1. NaGaGe (P63/mmc, hexagonal): SevenNet-0+D3(BJ) (machine-learned potential) (remark: doubtful: it relaxed to a cell whose proportions differ from the given one's by over 8%) softest optical mode frequency at q = 0 (negative if unstable) -31.01 cm⁻¹
2. CaAuInGa (C2/m), at 4.5 GPa: PET-OMat-S (machine-learned potential) softest optical mode frequency at q = 0 (negative if unstable) 63.35 cm⁻¹
3. KAlSeTe (I212121), +3.6% uniaxial strain along [010], other dimensions held: PBEsol softest optical mode frequency at q = 0 (negative if unstable) 38.54 cm⁻¹, mean high-frequency relative permittivity 5.217, zero-frequency electronic refractive index (directional average) 2.284
4. YCuOSe (P4/nmm, tetragonal), at 7.5 GPa: r2SCAN softest optical mode frequency at q = 0 (negative if unstable) 78.78 cm⁻¹, mean high-frequency relative permittivity 7.099, zero-frequency electronic refractive index (directional average) 2.664, birefringence Δn (n_e − n_o) -0.188
5. NiCo5 (P2/m, monoclinic), on the lattice of NiCu5: PBEsol softest optical mode frequency at q = 0 (negative if unstable) 119.1 cm⁻¹
6. Ca3MgO4 (Cmmm, orthorhombic), +1.6% uniaxial strain along [001]: PBEsol softest optical mode frequency at q = 0 (negative if unstable) 120.4 cm⁻¹, mean high-frequency relative permittivity 3.799, zero-frequency electronic refractive index (directional average) 1.949
7. Mn2FeSn (F-43m): PET-OMat-S (machine-learned potential) softest optical mode frequency at q = 0 (negative if unstable) 189.6 cm⁻¹
8. RbHgInF6 (P312): HISS+SOC softest optical mode frequency at q = 0 (negative if unstable) 48.81 cm⁻¹
9. Ag2Al2Se2TeS (P1, triclinic), at 4 GPa: r2SCAN softest optical mode frequency at q = 0 (negative if unstable) 32.25 cm⁻¹, mean high-frequency relative permittivity 6.566, zero-frequency electronic refractive index (directional average) 2.562
10. Ga4Al3N7 (R3m, rhombohedral): r2SCAN softest optical mode frequency at q = 0 (negative if unstable) 87.28 cm⁻¹
11. Ti3Sn (Pm-3m, cubic), -0.8% biaxial strain in the (001) plane: r2SCAN softest optical mode frequency at q = 0 (negative if unstable) 156.4 cm⁻¹
12. ScAuTe2 (R-3m, rhombohedral): PBEsol softest optical mode frequency at q = 0 (negative if unstable) 43.53 cm⁻¹
13. Mg2ZnHg3Se3Te3 (Cm): PET-MAD-S 1.6 (machine-learned potential) softest optical mode frequency at q = 0 (negative if unstable) 26.95 cm⁻¹
14. MgBe2ZnS4 (P-42m, tetragonal), +2% biaxial strain in the (001) plane, other dimensions held: SevenNet-0 (machine-learned potential) softest optical mode frequency at q = 0 (negative if unstable) 112.6 cm⁻¹
15. Hf2TiC3 (I4/mmm): HSE06 softest optical mode frequency at q = 0 (negative if unstable) 138.6 cm⁻¹
16. rock-salt ZnO (Fm-3m), +1% uniaxial strain along [001]: AM05 softest optical mode frequency at q = 0 (negative if unstable) 175.4 cm⁻¹
17. Sr2GaNbO6 (Fm-3m): r2SCAN softest optical mode frequency at q = 0 (negative if unstable) -94.80 cm⁻¹, mean high-frequency relative permittivity 4.377, zero-frequency electronic refractive index (directional average) 2.092, birefringence Δn (n_e − n_o) 0.000
18. V4Mo (R-3m, rhombohedral), at 4 GPa: HSE06 (remark: doubtful: the k-mesh, or the interpolation on it, may be too coarse) softest optical mode frequency at q = 0 (negative if unstable) 205.4 cm⁻¹
19. K2ThGeSeS3 (Pm, monoclinic): r2SCAN softest optical mode frequency at q = 0 (negative if unstable) -110.8 cm⁻¹, mean high-frequency relative permittivity 5.660, zero-frequency electronic refractive index (directional average) 2.379
20. K2Mg2SbBi (P4mm, tetragonal): r2SCAN softest optical mode frequency at q = 0 (negative if unstable) 68.51 cm⁻¹, lattice thermal conductivity at 300 K, averaged over x, y and z 2.814 W/(m·K), κ_L (⊥ c, 300 K) 3.696 W/(m·K), κ_ph ∥ c at 300 K 1.049 W/(m·K), κ_l,avg (300 K, no isotope scattering) 2.854 W/(m·K)
21. Pd2CoSn4 (C2/m, monoclinic): MACE-MPA-0 (machine-learned potential) softest optical mode frequency at q = 0 (negative if unstable) 51.80 cm⁻¹
22. Ag2Rh5 (I4/mmm): PBEsol softest optical mode frequency at q = 0 (negative if unstable) 70.14 cm⁻¹
23. Sr2MnO3 (Immm), -1% uniaxial strain along [010]: SevenNet-0 (machine-learned potential) softest optical mode frequency at q = 0 (negative if unstable) 61.60 cm⁻¹
24. TiCoPtAl (I-4m2, tetragonal): PET-OMat-S (machine-learned potential) softest optical mode frequency at q = 0 (negative if unstable) 109.1 cm⁻¹